DFT results

Mg-Au-Bi compound Mg10AuBi4 in I4/m / r2SCAN+rVV10 / Au 5d electron count per atom (filled states): 9.8 / Au 5d-band center vs. EF (occupied states): -6.02 eV / Bi 6s electron count per atom (filled states): 1.9 / Bi 6s-band center vs. EF (occupied states): -12.22 eV / Bi 6p electron count per atom (filled states): 4.9 / Bi 6p-band center vs. EF (occupied states): -3.80 eV
α-aluminium oxide hydroxide, neutral O-site vacancy (VO), 4c site (0.45, 0.25, 0.3), under O-rich conditions / DFT-r2SCAN / unrelaxed defect formation energy: 7.10 eV / total magnetic moment change ΔM: 0.0 μ_B